r²SCAN run on tetragonal Ba2 Eu1 O6 Re1 (I4/m) finished: main component Vzz of the EFG tensor at Ba = -4.58 ×10²¹ V/m², EFG asymmetry (Ba) = 0.01, magnitude of CQ(Ba) = 26.2 MHz, max. NQR freq. (Ba) = 13.1 MHz, main component Vzz of the EFG tensor at Re = -1.24 ×10²¹ V/m², EFG asymmetry (Re) = 0.09
r2SCAN+rVV10 run on orthorhombic Cl1 N1 Tl1 (Immm) finished: ΔE_hull = 48 meV/atom, cohesive energy Ec = 3.60 eV atom⁻¹, D_calc = 5.00 g/cc, formation energy per atom including spin-orbit coupling = -0.721 eV atom⁻¹
r2SCAN with HSE06 band edges run on orthorhombic O6 W1 Y2 (P2_12_12_1), substitutional nitrogen on the oxygen site (N_O), Wyckoff site 4a, x = 0.18, y = 0.64, z = 0.82 (remark: further charges may be stable) finished: luminescence band width at 300 K for capture of an electron by the defect with charge 0 = 0.74 eV
r²SCAN run on orthorhombic B4 Rh3 Ru2 Sr2 (Fmmm) finished: imaginary part of the interband dielectric function at 3 eV = 10, imaginary part of the interband dielectric function at 5 eV = 7.4
r²SCAN run on rhombohedral Al3 Sc4 Zn1 (R-3m) finished: plasma frequency = 3.5 eV, vF,rms = 0.45 ×10⁶ m/s, sum of the spin-up and spin-down DOS at the Fermi energy = 0.43 per eV per atom, electron-phonon interaction constant λel-ph = 0.18, λtr = 0.20, phonon energy at 50% of the integrated transport EPC strength λtr = 22 meV
SOGGA11 run on monoclinic Cd1 Hg2 Mg1 S4 (Pm) finished: E_f = -0.55 eV atom⁻¹
HSE run on wurtzite AlN (P63mc), Mo on Al's site finished: (3+/2+) defect level above the top of the valence band = 1.05 eV, (3+/2+) defect level below the bottom of the conduction band = 4.55 eV, (2+/+) defect level above the top of the valence band = 1.62 eV, (2+/+) defect level below the bottom of the conduction band = 3.98 eV, (+/0) defect level above the top of the valence band = 3.75 eV, (+/0) defect level below the bottom of the conduction band = 1.85 eV
r²SCAN run on hexagonal Ga2 La1 Ru3 (P6/mmm) finished: product of resistivity and electron mean free path along the least favourable axis = 12.8 ×10⁻¹⁶ Ω m², transport spin polarization = 16 %